{"formula": "K₉Y₃Si₁₂O₃₂F₂", "sg": "P1̄, No. 2", "xc": "r2SCAN", "energy above hull [meV/atom]": 0.0, "cohesive energy [eV/atom]": 5.95, "density [g/cm³]": 2.86}
{"formula": "HgFeCl14", "sg": "C2", "xc": "r²SCAN+rVV10", "energy above hull [meV/atom]": 147, "cohesive energy [eV/atom]": 1.92, "density [g/cm³]": 2.51, "formation energy with spin-orbit coupling [eV/atom]": -0.416}
{"formula": "C6H6AgN3O5", "sg": "P-1", "xc": "r²SCAN+rVV10", "energy above hull [meV/atom]": 344, "cohesive energy [eV/atom]": 4.74, "density [g/cm³]": 2.59}
{"formula": "Ag₂Hg₂US₆", "sg": "C2/m, No. 12", "xc": "r²SCAN+rVV10", "energy above hull [meV/atom]": 93, "cohesive energy [eV/atom]": 3.47, "density [g/cm³]": 6.82, "formation energy with spin-orbit coupling [eV/atom]": -0.553}
{"formula": "Sr6N3I2Cl", "sg": "P-3m1", "xc": "r²SCAN+rVV10", "energy above hull [meV/atom]": 4, "cohesive energy [eV/atom]": 4.00, "density [g/cm³]": 4.69, "formation energy with spin-orbit coupling [eV/atom]": -1.475}
{"formula": "BaAg2SiO4", "sg": "I222", "xc": "r2SCAN", "energy above hull [meV/atom]": 65, "cohesive energy [eV/atom]": 4.99, "density [g/cm³]": 6.28}
{"formula": "SrMgF₄", "sg": "P2₁/c, No. 14", "xc": "r2SCAN", "energy above hull [meV/atom]": 24, "cohesive energy [eV/atom]": 5.18, "density [g/cm³]": 3.87, "experiment": "SrMgF4 (Cmcm): density 3.9 g/cm³ (X-ray density, X-ray powder diffraction)"}
{"formula": "PbMnCl₄", "sg": "I4₁/amd, No. 141", "xc": "r²SCAN+U+rVV10", "energy above hull [meV/atom]": 93, "density [g/cm³]": 3.77, "formation energy with spin-orbit coupling [eV/atom]": -1.363}
{"formula": "C4H6I2S3", "sg": "P21/c", "xc": "r²SCAN+rVV10", "energy above hull [meV/atom]": 80, "cohesive energy [eV/atom]": 3.85, "density [g/cm³]": 2.77, "formation energy with spin-orbit coupling [eV/atom]": -0.047}
{"formula": "C22H18CuLu2N2O18", "sg": "P-1", "xc": "r²SCAN+rVV10", "energy above hull [meV/atom]": 154, "cohesive energy [eV/atom]": 5.40, "density [g/cm³]": 2.70}
{"formula": "Br₂F₅", "sg": "P1̄, No. 2", "xc": "r²SCAN+rVV10", "energy above hull [meV/atom]": 44, "cohesive energy [eV/atom]": 1.93, "density [g/cm³]": 3.60}
{"formula": "SrLaMgRuO₆", "sg": "Pc, No. 7", "xc": "r2SCAN", "energy above hull [meV/atom]": 0.0, "cohesive energy [eV/atom]": 5.77, "density [g/cm³]": 6.07}